According to r2SCAN+rVV10, Rb₈At₃Br₄ (C2/m, No. 12) has a ΔE_hull of 48 meV atom⁻¹, a mass per unit volume of 3.68 g/cm3 and a formation energy with SOC of -1.569 eV/atom.

According to r2SCAN, catamarcaite (Cu₆GeWS₈) has a ΔE_hull of 0.0 meV atom⁻¹, a cohesion energy of 4.16 eV/atom, a mass per unit volume of 4.91 g/cm3 and a formation energy with SOC of -0.481 eV/atom. Measurements on Cu6GeWS8 (P63mc) find a density of 4.892 g/cm³ (catamarcaite, hexagonal, calculated from X-ray cell).

At the r2SCAN+rVV10 level, Cs₂IrS₂ (Immm, No. 71) shows a ΔE_hull of 50 meV atom⁻¹, a cohesion energy of 3.97 eV/atom, a mass per unit volume of 6.15 g/cm3, a formation energy with SOC of -0.911 eV/atom and a total DOS at the Fermi energy calculated with SOC of 0.50 per eV per atom.

At the r2SCAN+rVV10 level, Li₂CeSnBr₈ (P1̄, No. 2) shows a ΔE_hull of 94 meV atom⁻¹, a cohesion energy of 3.39 eV/atom, a mass per unit volume of 4.07 g/cm3 and a formation energy with SOC of -1.479 eV/atom.

At the r2SCAN+U level, NiMnCr₂O₆ (R3, No. 146) shows a ΔE_hull of 9 meV atom⁻¹ and a mass per unit volume of 5.41 g/cm3.

According to r2SCAN+rVV10, spinel CaY₂S₄ has a ΔE_hull of 63 meV atom⁻¹, a cohesion energy of 5.70 eV/atom and a mass per unit volume of 3.07 g/cm3. Experimentally, CaY2S4 (Yb3S4 type, Pnma) has a density of 3.48 g/cm³ (low-temperature modification, X-ray).

According to r2SCAN+rVV10, AgTeSeCl (P2₁/c, No. 14) has a ΔE_hull of 0.0 meV atom⁻¹, a cohesion energy of 2.78 eV/atom, a mass per unit volume of 5.38 g/cm3 and a formation energy with SOC of -0.357 eV/atom.

According to r2SCAN, Na₂NiSeS (Cmc2₁, No. 36) has a ΔE_hull of 36 meV atom⁻¹, a cohesion energy of 3.38 eV/atom and a mass per unit volume of 3.61 g/cm3.